Calculated properties

MnSi3Ta4 (space group #140); r2SCAN meta-GGA; magnetic moment per atom 0.0 Bohr magnetons per atom
Ac2CeNa3S6 (space group #12); r²SCAN+rVV10 shifted to the HSE06 gap; n_∞ 2.03; high-frequency dielectric constant ε_∞ 4.12; RI at 589 nm 2.08; long-wavelength Δn 0.089; refractive-index anisotropy at 589 nm 0.100; V-number 27
Rb2S7Sb4 (space group #2); r²SCAN+SOC; magnitude of the valence-band spin splitting 0.00 meV; valence-band spin-splitting coefficient α 0.00 eV Å; SOC-induced conduction-band spin splitting 0.00 meV; spin-splitting coefficient α for conduction electrons 0.00 eV Å
AlBaIrZr (space group #216); HSEsol; volume 20 Å^3/atom